r2SCAN+DMFT at 600 K with U = 6.6 eV and a fixed double counting predicts that Fe5NiB2 in I4/mcm (u: 6.6, double counting: fixed, bands: r2scan, kelvin: 600) has a magnetic ions' share of the states at the poorer edge of the gap by DMFT, taken as 0 if there is no gap or a wide band sets it of 0.00 %. PBEsol+DMFT at 600 K with U = 5.8 eV, J = 0.29 eV and a fixed double counting predicts that N6Sr3Ti2V in P4/nmm (u: 5.8, j: 0.29, double counting: fixed, bands: pbesol, kelvin: 600) has a magnetic ions' share of the states at the poorer edge of the gap by DMFT, taken as 0 if there is no gap or a wide band sets it of 0.00 %. PBEsol+DMFT at 600 K with a fixed double counting gives CoHfPdSn in F-43m (double counting: fixed, bands: pbesol, kelvin: 600) a magnetic ions' share of the states at the poorer edge of the gap by DMFT, taken as 0 if there is no gap or a wide band sets it of 0.00 %. r2SCAN+DMFT at 600 K with a fixed double counting predicts that CFe2Gd2P2 in C2/m has a magnetic ions' share of the states at the poorer edge of the gap by DMFT, taken as 0 if there is no gap or a wide band sets it of 0.00 % and a mean lasting moment of the Fe atoms by DMFT of 0.20 μB.